- NdCoC$_{2}$ (Cc), (010) surface: r2SCAN (remark: on (010), nearest to Co) activation barrier E$_{a}$ for NH$_{3}$(ads) dissociation calculated with the r2SCAN functional 0.41 eV, dissociative chemisorption energy of NH$_{3}$ with fragments on neighbouring sites at the r²SCAN level -1.37 eV, E$_{TS}$(NH$_{3}$ dissociation, r²SCAN) -0.406 eV
- antiperovskite Ca$_{3}$SnO, (100) surface: r2SCAN (remark: on (100), N next to Ca, H to O) activation barrier E$_{a}$ for NH$_{3}$(ads) dissociation calculated with the r2SCAN functional 0.28 eV, E$_{TS}$(NH$_{3}$ dissociation, r²SCAN) -0.564 eV, dissociative chemisorption energy of NH$_{3}$ with fragments on neighbouring sites at the r²SCAN level -1.01 eV